formula; symmetry; functional; cell volume V [Å³]; number of formula units Z
CoNiGeSi; P2_1/m; MACE-MPA-0 (machine-learned potential); 101.4; 2